Calculated properties

Within DFT (r2SCAN), LuTe$_2$ in P-3m1, No. 164 is found to have a root-mean-square Fermi velocity of 5.26 10⁵ m/s, a plasma frequency along a of 4.29 eV, a plasma frequency along b of 4.29 eV and a plasma frequency along c of 3.48 eV.

Within DFT (r2SCAN), Cu$_2$Zn$_3$Ga in P-3m1, No. 164 is found to have a root-mean-square Fermi velocity of 12.02 10⁵ m/s, a plasma frequency along a of 7.86 eV, a plasma frequency along b of 7.86 eV and a plasma frequency along c of 7.72 eV.

Within DFT (r2SCAN), CeCoAl$_4$ in Pmma, No. 51 is found to have a root-mean-square Fermi velocity of 2.44 10⁵ m/s, a plasma frequency along a of 1.74 eV, a plasma frequency along b of 1.71 eV and a plasma frequency along c of 1.69 eV.